Calculated properties

lutetium scandium silicide (Lu2ScSi2) in P4/mbm by r²SCAN => cell volume 208.5 Å³, number of atoms in the cell 10
TiCd2SiO6 in P4/mmm by GGA-PBE => cell volume 105.9 Å³, number of formula units Z 1
magnesium hafnium oxide (MgHfO3) in R3c by HSE => cell volume (hexagonal axes) 341.1 Å³, number of atoms in the cell 30
CuLaOSe in P4/nmm by MACE-MPA-0 (machine-learned potential) => cell volume 147.2 Å³, number of atoms in the cell 8, volume per atom 18.40 Å³
Zr2O3S in Pca21 by r²SCAN => cell volume (Z = 4) 303.6 Å³
(S2OF2)(SeF4) in P1 by r2SCAN+D3 => cell volume 177.0 Å³, number of formula units Z 1
Sn8Ir6Fe4Ta7Ti in P-421m by r²SCAN => cell volume (52 atoms) 949.5 Å³, volume per atom 18.26 Å³
Hf3Te5Se in R3 by rVV10 => cell volume (hexagonal axes) 827.2 Å³, number of atoms in the cell 27
bismuth indium telluride (BiInTe) in Pnma by r2SCANh => cell volume 433.1 Å³, number of atoms in the cell 12
beta-Fe2O5P in I41/amd by r2SCANh => cell volume 355.5 Å³, number of atoms in the cell 32
ruthenium selenide (RuSe2) in Pnnm by r²SCAN => cell volume 110.3 Å³, number of atoms in the cell 6
perovskite LuLaO3 by HSE => cell volume 293.2 Å³, number of formula units Z 4
Co3Cu in Pm-3m by GGA-PBE => cell volume 44.74 Å³, number of formula units Z 1
MgZnHgTe3 in Imm2 by SevenNet-l3i5+D3(BJ) (machine-learned potential) => cell volume 385.8 Å³, number of formula units Z 2
bismuth aluminum oxide (Bi3AlO6) in Cmc21 by r2SCANh => cell volume 606.0 Å³, number of atoms in the cell 40
iron aluminum germanide (Fe2AlGe) in P4/mmm by optB86b-vdW => cell volume (Z = 1) 46.54 Å³, volume per atom 11.64 Å³
yttrium lutetium tungsten oxide (Y3Lu3WO12) in R3 by BEEF-vdW => cell volume (hexagonal axes) 775.8 Å³, number of atoms in the cell 57
Gd-Co-Zn compound GdCo8Zn3 in R3m by PBE+U => cell volume (hexagonal axes, 36 atoms) 482.4 Å³
Ni-Cu-Al compound NiCu3Al7 in Cm by r²SCAN => cell volume 327.8 Å³, number of atoms in the cell 22, volume per atom 14.90 Å³
strontium calcium hafnium oxide (SrCaHf2O6) in P4/mmm by MACE-MPA-0 (machine-learned potential) => cell volume 140.0 Å³, number of formula units Z 1
gallium chloride (GaCl3) in P-1 by r2SCAN+rVV10 => cell volume (8 atoms) 224.1 Å³
NOClF4 in I4cm by r2SCAN+rVV10 => cell volume (Z = 4) 382.2 Å³, volume per atom 13.65 Å³
copper indium aluminum sulfide (CuInAl4S8) in R3m by r2SCAN+rVV10 => cell volume (hexagonal axes, Z = 3) 770.3 Å³
calcium scandium selenide (Ca2Sc3Se6) in C2/m by r2SCAN+D3(BJ)-ATM => cell volume (22 atoms) 527.8 Å³